Computed values

| formula | symmetry | system | functional | remark | ω_max(Γ) [cm^-1] |
|---|---|---|---|---|---|
| Cu2BeSnTe4 | I-4, no. 82 | - | r²SCAN+rVV10 | without LO-TO splitting | 431 |
| Mg2NiPd | Fm-3m, no. 225 | - | r²SCAN | without LO-TO splitting | 310 |
| Sc2S2Se | R3m | - | r²SCAN+D3(BJ) | without LO-TO splitting | 352 |
| GaAl6As7 | R3m, no. 160 | - | r²SCAN | without LO-TO splitting | 394 |
| In3AlSb4 | Pm, no. 6 | on the lattice of Ga3AlSb4 | PET-OMat-S+D3(BJ) (machine-learned potential) | without LO-TO splitting | 376 |
| VNIF3 | P-1, no. 2 | - | rVV10 | without LO-TO splitting | 1037 |
| Sc2InN3 | Immm, no. 71 | -1.6% biaxial strain in the (010) plane | PBEsol | without LO-TO splitting | 583 |
| Na2AgCl3 | Immm, no. 71 | -1% biaxial strain in the (001) plane | r²SCAN | without LO-TO splitting | 210 |
| GaAlPAs | Pmm2, no. 25 | -1% biaxial strain in the (001) plane | PBEsol | without LO-TO splitting | 426 |
| C4H8N10O8 | P-1 | at 3 GPa | r²SCAN+D3(BJ) | without LO-TO splitting | 3481 |
| Lu5Cu4Al | P4/mmm | - | PET-OMat-S (machine-learned potential) | without LO-TO splitting | 237 |
| InAlP2 | I-42d, no. 122 | +3% biaxial strain in the (001) plane, other dimensions held | PET-OMat-S (machine-learned potential) | without LO-TO splitting | 390 |
| ZnAu2F8 | P21/c, no. 14 | - | r²SCAN | without LO-TO splitting | 647 |
| Y3AlO6 | Cmc21, no. 36 | - | r²SCAN | without LO-TO splitting | 757 |
| HgZn2CdSSe3 | Cm, no. 8 | - | Stillinger-Weber (force field) | without LO-TO splitting | 421 |
| CaCuBi | P63mc, no. 186 | - | PET-OMat-S (machine-learned potential) | without LO-TO splitting | 207 |
| titanium monocarbide (TiC) | P-6m2, no. 187 | - | PET-OMat-S (machine-learned potential) | without LO-TO splitting | 414 |
| CrV4S8 | P63/mmc | - | r²SCAN | without LO-TO splitting | 442 |
| Si2CSn | Fmm2, no. 42 | +1.5% biaxial strain in the (010) plane | BEEF-vdW | without LO-TO splitting | 656 |
| Mg2ScSn | P4/mmm, no. 123 | at 2 GPa | HISS | without LO-TO splitting | 292 |
| InAlPAs | P3m1, no. 156 | +3% shear strain between [1-100] and [0001] | r²SCAN | without LO-TO splitting | 431 |
| strontium hafnate (SrHfO3) | Cmcm, no. 63 | - | r²SCAN | has imaginary modes; without LO-TO splitting | 824 |
| Zr4V4SiGe3 | I4mm, no. 107 | - | PBEsol | without LO-TO splitting | 371 |
| MgPtCu4 | F-43m, no. 216 | - | PET-OMAD-S (machine-learned potential) | without LO-TO splitting | 366 |
| CsSnFBr2 | P21/m, no. 11 | - | PBEsol | without LO-TO splitting | 422 |
| HfW3N2 | P4mm, no. 99 | - | PBEsol | without LO-TO splitting | 636 |
| RbNdW2O8 | C2/c, no. 15 | - | r²SCAN | without LO-TO splitting | 940 |
| titanium arsenide (TiAs) | P63/mmc, no. 194 | - | r²SCAN | without LO-TO splitting | 305 |
| Au2AgAl | R-3m | - | r²SCAN+D3(BJ) | without LO-TO splitting | 329 |
| BaAg2As4 | Fddd, no. 70 | - | r²SCAN | without LO-TO splitting | 246 |
| YCuSTe | R-3m, no. 166 | - | PBEsol | without LO-TO splitting | 301 |
| MgCd3S2Se2 | R3m, no. 160 | at 3 GPa | PBEsol | without LO-TO splitting | 333 |